Simulation summary

Crystal; Space group; Method; Remark; Result
Heusler HfNi2Al; Fm-3m; LAK; -; unit cell volume (Z = 4) 227.6 Å³
rhombohedral CoMnSSe; #160; PET-OMat-S (machine-learned potential); doubtful; cell volume (hexagonal axes, Z = 6) 380.3 Å³
cubic Hf3MoN; #221; SevenNet-0 (machine-learned potential); -; "unit cell volume (Z = 1) 86.68 Å³; volume per atom 17.34 Å³"
hexagonal WO2; #194; PBE+D3(BJ); -; volume of the conventional unit cell (6 atoms) 69.64 Å³
rhombohedral KRhTe2; #166; r²SCAN+rVV10; -; "unit-cell volume (hexagonal axes) 331.4 Å³; number of formula units Z 3"
2H-WSSe; -; rev-vdW-DF2; -; "unit cell volume 115.3 Å³; number of atoms in the cell 6"
cubic Au3TaS4; #215; r2SCAN; -; cell volume V (8 atoms) 208.8 Å³
orthorhombic WTi2VS8; #35; GFN1-xTB (tight binding); doubtful: it relaxed to a cell whose proportions differ from the given one's by over 8%; "unit cell volume 439.3 Å³; number of atoms in the cell 24"
monoclinic SnGeOF2; #12; rev-vdW-DF2; -; "cell volume 359.0 Å³; number of formula units Z 4; volume per atom 17.95 Å³"
tetragonal HfNbO4; #115; PBEsol; -; "volume of the conventional unit cell (Z = 1) 63.22 Å³; volume per atom 10.54 Å³"
CsRbPtCl6; F-43m; MACE-MPA-0 (machine-learned potential); -; unit cell volume (36 atoms) 1172 Å³
elpasolite Cs2NaLuCl6; -; HSE06; -; "volume of the conventional unit cell 1248 Å³; number of atoms in the cell 40; volume per atom 31.19 Å³"
cubic Sr2HgGe; #225; PBEsol; -; "cell volume 458.0 Å³; number of formula units Z 4; volume per atom 28.62 Å³"
CdZnO2; R3m; LDA; -; "cell volume (hexagonal axes) 323.9 Å³; number of atoms in the cell 24"
tetragonal Cd4SnS3Te2; #107; MACE-MPA-0 (machine-learned potential); -; "unit cell volume (20 atoms) 519.4 Å³; volume per atom 25.97 Å³"
orthorhombic CuPH4; #65; LDA; -; "unit-cell volume (Z = 2) 92.88 Å³; volume per atom 7.740 Å³"
trigonal CaScCo2Pb2; #164; PBEsol; -; cell volume (Z = 1) 122.5 Å³
tetragonal Ta2O5; #139; CHGNet 0.3.0 (machine-learned potential); -; volume of the unit cell (14 atoms) 268.6 Å³
Cs3Rb3Bi2; P3m1; PBEsol; -; "unit-cell volume (8 atoms) 420.8 Å³; volume per atom 52.60 Å³"
orthorhombic TiVO4; #19; HSE06; -; "unit-cell volume 214.3 Å³; number of formula units Z 4"
monoclinic MgBe2Te3; #9; r2SCAN; -; cell volume (24 atoms) 624.7 Å³
C14H8I2; C2/c; r²SCAN+rVV10; -; "unit cell volume 1143 Å³; number of formula units Z 4"
GdPt2In7; I4/mmm; r2SCAN; -; "cell volume 458.8 Å³; number of atoms in the cell 20; volume per atom 22.94 Å³"
Ca3Sn2Se2S3; I4/mmm; r²SCAN+rVV10; -; conventional cell volume (20 atoms) 493.4 Å³